{"formula": "ZrSn2Te6", "sg": "P-31m", "xc": "LDA", "density of states within about 0.2 eV of the Fermi energy [states/eV per atom]": 0.821}
{"formula": "Si2C3", "sg": "Imm2", "case": "pressure: 2 GPa", "xc": "r2SCAN+rVV10", "density of states within about 0.2 eV of the Fermi energy [states/eV per atom]": 0.131}
{"formula": "SnSSe", "sg": "R3m", "case": "on the lattice of WSSe", "xc": "SCAN+rVV10", "density of states within about 0.2 eV of the Fermi energy [states/eV per atom]": 0.377}
{"formula": "Ca2AuGa", "sg": "P4/mmm", "case": "(110) surface, 5.0 Å film", "xc": "PBEsol", "remark": "doubtful", "density of states within about 0.2 eV of the Fermi energy [states/eV per atom]": 0.426}